Calculated properties

Q: What does DFT-r2SCAN give for SrAuAl2 (Cmcm)?
A: The ωp is 3.39 eV, the rms band velocity at the Fermi level is 4.25 ×10⁵ m/s, the bulk resistivity × electron mean free path is 19.9 ×10⁻¹⁶ Ω m², the minimum plasma frequency is 2.37 eV, the largest principal value of ωp is 4.50 eV and the resistivity × MFP along the best axis is 11.9 ×10⁻¹⁶ Ω m².

Task: estimate the DFT-r2SCAN result for Mg3In3Sn2 (Pmmm).
Answer: ωp 7.81 eV, rms band velocity at the Fermi level 11.9 ×10⁵ m/s, bulk resistivity × electron mean free path 10.0 ×10⁻¹⁶ Ω m², minimum plasma frequency 7.29 eV, largest principal value of ωp 8.22 eV and resistivity × MFP along the best axis 9.24 ×10⁻¹⁶ Ω m²

Q: What does DFT-r2SCAN give for hexagonal PtPb?
A: The ωp is 6.83 eV, the rms band velocity at the Fermi level is 9.02 ×10⁵ m/s, the bulk resistivity × electron mean free path is 10.2 ×10⁻¹⁶ Ω m², the minimum plasma frequency is 5.42 eV, the largest principal value of ωp is 7.43 eV and the resistivity × MFP along the best axis is 8.68 ×10⁻¹⁶ Ω m².

Task: estimate the DFT-r2SCAN result for CoNi6Pt5 (Immm).
Answer: ωp 5.45 eV, rms band velocity at the Fermi level 3.48 ×10⁵ m/s, bulk resistivity × electron mean free path 7.60 ×10⁻¹⁶ Ω m², minimum plasma frequency 5.25 eV, largest principal value of ωp 5.60 eV and resistivity × MFP along the best axis 7.42 ×10⁻¹⁶ Ω m²

Q: What does DFT-r2SCAN give for V7Ge (I4/mmm)?
A: The ωp is 2.09 eV, the rms band velocity at the Fermi level is 1.60 ×10⁵ m/s, the bulk resistivity × electron mean free path is 19.7 ×10⁻¹⁶ Ω m², the minimum plasma frequency is 1.94 eV, the largest principal value of ωp is 2.16 eV and the resistivity × MFP along the best axis is 18.8 ×10⁻¹⁶ Ω m².

Q: What does DFT-r2SCAN give for BaIr4B4 (P42/n)?
A: The ωp is 2.79 eV, the rms band velocity at the Fermi level is 2.84 ×10⁵ m/s, the bulk resistivity × electron mean free path is 21.3 ×10⁻¹⁶ Ω m², the minimum plasma frequency is 1.69 eV, the largest principal value of ωp is 4.20 eV and the resistivity × MFP along the best axis is 11.3 ×10⁻¹⁶ Ω m².

Q: What does DFT-r2SCAN give for Mg2AuZn3 (Fmmm)?
A: The ωp is 7.21 eV, the rms band velocity at the Fermi level is 11.6 ×10⁵ m/s, the bulk resistivity × electron mean free path is 11.3 ×10⁻¹⁶ Ω m², the minimum plasma frequency is 7.13 eV, the largest principal value of ωp is 7.30 eV and the resistivity × MFP along the best axis is 11.2 ×10⁻¹⁶ Ω m².

Task: estimate the DFT-r2SCAN result for NiPtCuZn (F-43m).
Answer: ωp 5.43 eV, rms band velocity at the Fermi level 8.51 ×10⁵ m/s and bulk resistivity × electron mean free path 14.2 ×10⁻¹⁶ Ω m²

Task: estimate the DFT-r2SCAN result for Hf2TaAl (P4/mmm).
Answer: ωp 4.46 eV, rms band velocity at the Fermi level 4.09 ×10⁵ m/s, bulk resistivity × electron mean free path 10.7 ×10⁻¹⁶ Ω m², minimum plasma frequency 2.89 eV, largest principal value of ωp 5.07 eV and resistivity × MFP along the best axis 8.51 ×10⁻¹⁶ Ω m²

Q: What does DFT-r2SCAN give for LaY2Ag2 (Cmcm)?
A: The ωp is 3.19 eV, the rms band velocity at the Fermi level is 3.57 ×10⁵ m/s, the bulk resistivity × electron mean free path is 18.6 ×10⁻¹⁶ Ω m², the minimum plasma frequency is 2.06 eV, the largest principal value of ωp is 3.68 eV and the resistivity × MFP along the best axis is 13.2 ×10⁻¹⁶ Ω m².

Q: What does DFT-r2SCAN give for Ba4Ir (I41/amd)?
A: The ωp is 2.00 eV, the rms band velocity at the Fermi level is 2.92 ×10⁵ m/s, the bulk resistivity × electron mean free path is 37.8 ×10⁻¹⁶ Ω m², the minimum plasma frequency is 1.87 eV, the largest principal value of ωp is 2.06 eV and the resistivity × MFP along the best axis is 35.8 ×10⁻¹⁶ Ω m².

Q: What does r2SCAN+rVV10 give for Sn2BiSb2 (R-3m)?
A: The ωp is 7.91 eV, the rms band velocity at the Fermi level is 12.7 ×10⁵ m/s, the bulk resistivity × electron mean free path is 10.6 ×10⁻¹⁶ Ω m², the minimum plasma frequency is 7.57 eV, the largest principal value of ωp is 8.56 eV and the resistivity × MFP along the best axis is 9.40 ×10⁻¹⁶ Ω m².

Q: What does DFT-r2SCAN give for Pd4Cu2Ag3 (C2/m)?
A: The ωp is 5.73 eV, the rms band velocity at the Fermi level is 6.45 ×10⁵ m/s, the bulk resistivity × electron mean free path is 11.8 ×10⁻¹⁶ Ω m², the minimum plasma frequency is 5.43 eV, the largest principal value of ωp is 6.21 eV and the resistivity × MFP along the best axis is 11.1 ×10⁻¹⁶ Ω m².

Task: estimate the DFT-r2SCAN result for Y2Pd4ZnSn3 (P-4m2).
Answer: ωp 4.44 eV, rms band velocity at the Fermi level 5.52 ×10⁵ m/s, bulk resistivity × electron mean free path 14.4 ×10⁻¹⁶ Ω m², minimum plasma frequency 3.20 eV, largest principal value of ωp 4.94 eV and resistivity × MFP along the best axis 11.5 ×10⁻¹⁶ Ω m²

Q: What does r2SCAN+rVV10 give for TiBi (P4/nmm)?
A: The ωp is 4.31 eV, the rms band velocity at the Fermi level is 5.07 ×10⁵ m/s, the bulk resistivity × electron mean free path is 13.9 ×10⁻¹⁶ Ω m², the minimum plasma frequency is 1.82 eV, the largest principal value of ωp is 5.11 eV and the resistivity × MFP along the best axis is 9.88 ×10⁻¹⁶ Ω m².

Q: What does DFT-r2SCAN give for V2RhPd (P4/mmm)?
A: The ωp is 4.62 eV, the rms band velocity at the Fermi level is 4.25 ×10⁵ m/s, the bulk resistivity × electron mean free path is 10.9 ×10⁻¹⁶ Ω m², the minimum plasma frequency is 4.49 eV, the largest principal value of ωp is 4.68 eV and the resistivity × MFP along the best axis is 10.5 ×10⁻¹⁶ Ω m².